We ran PET-OMat-S (machine-learned potential) on Co substituting for Mn in La2MnPt4Si3 [P-4m2] (1 in 4) (remark: not the ground state) and found that its ΔE_sub is 0.29 eV.
When nickel substituting for copper (site 1 of 4) in monoclinic Cu8YMg3 [Cm] (1 in every 24 substituted) is calculated with BEEF-vdW (remark: doubtful: it includes the strain energy of another functional's geometry), the ΔE_sub is -0.25 eV.